DFT results

Ti33Ge2Si13 (space group I422, tetragonal) by r²SCAN -> conventional cell volume (Z = 2) 1502 Å³, volume per atom 15.65 Å³
YAlSi (space group Cmcm, orthorhombic) by r²SCAN -> cell volume V 235.0 Å³, number of formula units Z 4, volume per atom 19.58 Å³
InSbS2 (space group R-3m, rhombohedral) by r2SCAN+rVV10 -> cell volume V (hexagonal axes, 12 atoms) 295.1 Å³
Ti7WC8 (space group Fm-3m) by r²SCAN -> unit cell volume (64 atoms) 647.7 Å³
HfZrGa2 (space group Amm2, orthorhombic) by r²SCAN -> volume of the conventional unit cell 150.8 Å³, number of formula units Z 2, volume per atom 18.85 Å³
MgZnHg2STe3 (space group Pm) by HSE -> cell volume 244.7 Å³, number of formula units Z 1
MnGaBrCl4 (space group C2/m) by r2SCAN+U+rVV10 -> unit-cell volume 792.1 Å³, number of formula units Z 4, volume per atom 28.29 Å³
Pd6Mn5Fe (space group C2/m, monoclinic) by MACE-MPA-0 (machine-learned potential) (remark: not the ground state) -> unit cell volume (Z = 2) 361.5 Å³
AgHgSI (space group Pmma, orthorhombic) by HSE -> unit-cell volume (Z = 4) 487.8 Å³, volume per atom 30.49 Å³
rutile vanadium(IV) oxide (space group P4_2/mnm, tetragonal) by GGA-PBEsol -> unit cell volume (6 atoms) 57.76 Å³
NaAlGe (space group P4/nmm, tetragonal) by SevenNet-l3i5 (machine-learned potential) -> volume of the conventional unit cell 129.6 Å³, number of atoms in the cell 6
Al4TeSe2S (space group R3m, rhombohedral) by PBE+D3(BJ) -> cell volume V (hexagonal axes) 601.4 Å³, number of formula units Z 3